CoNi2PdTe6 [R3] / r2SCAN meta-GGA / mean Bader charge on nickel atoms: 0.13 e / mean Bader charge on cobalt atoms: 0.18 e / mean Bader charge on palladium atoms: -0.14 e / mean Bader charge on tellurium atoms: -0.05 e
InTi6V [R-3m] / r2SCAN meta-GGA / mean Bader charge on titanium atoms: 0.46 e / mean Bader charge on vanadium atoms: -1.05 e / mean Bader charge on indium atoms: -1.68 e
Br2PdSe [P-1] / r2SCAN+rVV10 / mean Bader charge on palladium atoms: 0.33 e / mean Bader charge on selenium atoms: 0.20 e / mean Bader charge on bromine atoms: -0.26 e
C11H10N4O [Aea2] / r2SCAN+rVV10 / mean Bader charge on carbon atoms: 0.45 e / mean Bader charge on hydrogen atoms: 0.17 e / mean Bader charge on oxygen atoms: -1.25 e / mean Bader charge on nitrogen atoms: -1.33 e
AlCNbZr [P6_3mc] / r2SCAN meta-GGA / mean Bader charge on zirconium atoms: 1.49 e / mean Bader charge on niobium atoms: 1.10 e / mean Bader charge on aluminum atoms: -0.60 e / mean Bader charge on carbon atoms: -1.99 e
AlPt2Sr [Pnma] / r2SCAN meta-GGA / mean Bader charge on strontium atoms: 1.43 e / mean Bader charge on platinum atoms: -1.72 e / mean Bader charge on aluminum atoms: 2.00 e
FeRuP [Pnma] / r2SCAN meta-GGA / mean Bader charge on iron atoms: 0.40 e / mean Bader charge on ruthenium atoms: 0.08 e / mean Bader charge on phosphorus atoms: -0.49 e
Ce2N6NpZr [P2_1/c] / r2SCAN meta-GGA / mean Bader charge on cerium atoms: 2.08 e / mean Bader charge on neptunium atoms: 2.35 e / mean Bader charge on zirconium atoms: 2.39 e / mean Bader charge on nitrogen atoms: -1.48 e
Al8MgY3 [R3m] / r2SCAN meta-GGA / mean Bader charge on yttrium atoms: 1.39 e / mean Bader charge on magnesium atoms: 1.51 e / mean Bader charge on aluminum atoms: -0.71 e
CaCl6KRh [P-31c] / r2SCAN+rVV10 / mean Bader charge on potassium atoms: 0.87 e / mean Bader charge on calcium atoms: 1.60 e / mean Bader charge on rhodium atoms: 1.04 e / mean Bader charge on chlorine atoms: -0.59 e
Ti2Zn [Cmcm] / r2SCAN meta-GGA / mean Bader charge on titanium atoms: 0.45 e / mean Bader charge on zinc atoms: -0.90 e
Gd4K2Na2Nb2O13 [C2/c] / r2SCAN meta-GGA / mean Bader charge on potassium atoms: 0.84 e / mean Bader charge on sodium atoms: 0.87 e / mean Bader charge on gadolinium atoms: 2.16 e / mean Bader charge on niobium atoms: 2.70 e / mean Bader charge on oxygen atoms: -1.34 e
Na3P3O6N3H3·H2O [C2] / r2SCAN meta-GGA / mean Bader charge on sodium atoms: 0.90 e / mean Bader charge on phosphorus atoms: 3.76 e / mean Bader charge on oxygen atoms: -1.54 e / mean Bader charge on nitrogen atoms: -1.97 e / mean Bader charge on hydrogen atoms: 0.54 e
K3O5Re [P3_121] / r2SCAN meta-GGA / mean Bader charge on potassium atoms: 0.87 e / mean Bader charge on rhenium atoms: 2.98 e / mean Bader charge on oxygen atoms: -1.12 e
Ba2InIrO6 [Fm-3m] / r2SCAN meta-GGA / mean Bader charge on barium atoms: 1.59 e / mean Bader charge on indium atoms: 2.03 e / mean Bader charge on iridium atoms: 2.03 e / mean Bader charge on oxygen atoms: -1.21 e
Pd2Ag3Au [Cmmm] / r2SCAN meta-GGA / mean Bader charge on palladium atoms: -0.12 e / mean Bader charge on silver atoms: 0.17 e / mean Bader charge on gold atoms: -0.26 e